When Zr₃Cu₄Si₄ in #71 is calculated with r²SCAN, the superconducting gap is 0.11 meV, the London penetration depth is 69 nm, the coherence length is 530 nm, the Sommerfeld coefficient with phonon enhancement is 17 mJ/(K² mol of formula units), the states of both spins at Fermi level is 0.44 per eV per atom and the plasma energy is 3.5 eV.

We ran r²SCAN on BiSc3Te2 in I4/mmm and found that its superconducting gap is 0.23 meV, its gap spread is 230 %, its London penetration depth is 57 nm, its coherence length is 310 nm, its Sommerfeld coefficient with phonon enhancement is 14 mJ/(K² mol of formula units) and its states of both spins at Fermi level is 0.64 per eV per atom.

When Sr₂MgZn₇ in #115 is calculated with r²SCAN, the superconducting gap is 0.21 meV, the gap spread is 26 %, the London penetration depth is 43 nm, the coherence length is 450 nm, the Sommerfeld coefficient with phonon enhancement is 19 mJ/(K² mol of formula units) and the states of both spins at Fermi level is 0.50 per eV per atom.

When Y₂HfN₃ in #164 is calculated with r²SCAN, the superconducting gap is 0.061 meV, the London penetration depth is 45 nm, the coherence length is 2200 nm, the Sommerfeld coefficient with phonon enhancement is 3.5 mJ/(K² mol of formula units), the states of both spins at Fermi level is 0.18 per eV per atom and the plasma energy is 5.2 eV.

We ran r²SCAN on Pd₃S₈ in #148 and found that its superconducting gap is 0.10 meV, its London penetration depth is 65 nm, its coherence length is 700 nm, its Sommerfeld coefficient with phonon enhancement is 14 mJ/(K² mol of formula units), its states of both spins at Fermi level is 0.37 per eV per atom and its plasma energy is 3.6 eV.

We ran r²SCAN on CaNiGa₂ in #63 and found that its superconducting gap is 0.035 meV, its London penetration depth is 46 nm, its coherence length is 2700 nm, its Sommerfeld coefficient with phonon enhancement is 5.8 mJ/(K² mol of formula units), its states of both spins at Fermi level is 0.44 per eV per atom and its plasma energy is 5.0 eV.

We ran r²SCAN on Mg₂Ga₅ in #139 and found that its superconducting gap is 0.021 meV, its London penetration depth is 47 nm, its coherence length is 6400 nm, its Sommerfeld coefficient with phonon enhancement is 4.7 mJ/(K² mol of formula units), its states of both spins at Fermi level is 0.21 per eV per atom and its plasma energy is 4.9 eV.

When Zr₂CuSb₃ in #115 is calculated with PBEsol with spin–orbit coupling, the superconducting gap is 0.060 meV, the London penetration depth is 69 nm, the coherence length is 990 nm, the Sommerfeld coefficient with phonon enhancement is 12 mJ/(K² mol of formula units), the states of both spins at Fermi level is 0.59 per eV per atom and the plasma energy is 3.4 eV.

When Sc₄Ru₇Ge₆ in #229 is calculated with r²SCAN, the superconducting gap is 0.025 meV, the London penetration depth is 100 nm, the coherence length is 1400 nm, the Sommerfeld coefficient with phonon enhancement is 29 mJ/(K² mol of formula units), the states of both spins at Fermi level is 0.54 per eV per atom and the plasma energy is 2.2 eV.

When YScPd in #62 is calculated with r²SCAN, the superconducting gap is 0.075 meV, the London penetration depth is 110 nm, the coherence length is 400 nm, the Sommerfeld coefficient with phonon enhancement is 10 mJ/(K² mol of formula units), the states of both spins at Fermi level is 0.99 per eV per atom and the plasma energy is 2.2 eV.

We ran GGA-PBEsol on Nb₃P in #86 and found that its superconducting gap is 0.27 meV, its gap spread is 19 %, its London penetration depth is 120 nm, its coherence length is 95 nm, its Sommerfeld coefficient with phonon enhancement is 10 mJ/(K² mol of formula units) and its states of both spins at Fermi level is 0.70 per eV per atom.

When Sb₂AsTe in #166 is calculated with PBEsol with spin–orbit coupling, the superconducting gap is 1.1 meV, the gap spread is 40 %, the London penetration depth is 32 nm, the coherence length is 100 nm, the Sommerfeld coefficient with phonon enhancement is 12 mJ/(K² mol of formula units) and the states of both spins at Fermi level is 0.60 per eV per atom.

When Mo2Zn9Ga3 in P-3m1 is calculated with r²SCAN, the superconducting gap is 0.021 meV, the London penetration depth is 55 nm, the coherence length is 4700 nm, the Sommerfeld coefficient with phonon enhancement is 11 mJ/(K² mol of formula units), the states of both spins at Fermi level is 0.24 per eV per atom and the plasma energy is 4.2 eV.

We ran r²SCAN on padmaite (BiPdSe) and found that its superconducting gap is 0.032 meV, its London penetration depth is 82 nm, its coherence length is 1800 nm, its Sommerfeld coefficient with phonon enhancement is 4.9 mJ/(K² mol of formula units), its states of both spins at Fermi level is 0.49 per eV per atom and its plasma energy is 2.9 eV.